First-principles data

* NaLu2HF6 (space group P3): a learned potential, on a structure that the potential relaxed and DFT didn't volume after relaxation with a machine-learning interatomic potential instead of DFT 11.72 Å³/atom, MLIP formation energy (MLIP-relaxed structure, no DFT relaxation) -3.624 eV atom⁻¹, ML-potential decomposition energy (negative if stable, structure relaxed by the potential and not by DFT) 31 meV atom⁻¹
* (SCl3)(BrCl4) (space group Cm): r2SCAN+D4 formation energy -0.2 eV atom⁻¹
* protactinium osmium rhodium phosphide Pa3Os2RhP3 (space group P3m1), wavelength: 633, thickness: 10: r²SCAN CIELAB chroma C*ab 3, solar absorption efficiency of a flat surface 44 %, VLT of a 10 nm film 18 %, photon-energy span of the hyperbolic band 0.09 eV
* calcium rhodium boride Ca2Rh6B3 (space group Pmm2): r²SCAN mass density 8.05 g/cm³, cohesive energy (E_coh) 5.63 eV atom⁻¹, density of states at the Fermi energy 0.379 per eV per atom
* Si11N12 (space group I-43m): r²SCAN mass density 2.98 g/cm³, cohesive energy (E_coh) 5.84 eV atom⁻¹
* Co-Cu-Be-Al compound Co3Cu2Be2Al2 (space group I4/mmm): GGA-PBEsol bulk resistivity at room temperature 5 μΩ-cm
* AuGaSSe (space group P-3m1): PET-MAD-S 1.6 (machine-learned potential) (remark: doubtful: it includes the strain energy of another functional's geometry) formation energy -0.2 eV atom⁻¹
* ZrSnPo (space group P4/nmm): r²SCAN volume per atom 26 Å³/atom
* hafnium nickel phosphide Hf2NiP (space group Amm2): GGA-PBEsol volume per atom 16 Å³/atom
* C2NSCl2F (space group P212121): r2SCAN+D4 mass density 1.91 g/cm³, energy relative to the most stable decomposition products 315 meV atom⁻¹
* LaPdSn (space group P63mc): r²SCAN volume per atom 26 Å³/atom
* WMoI2Br4 (space group C2): r2SCAN+U mass density 4.96 g/cm³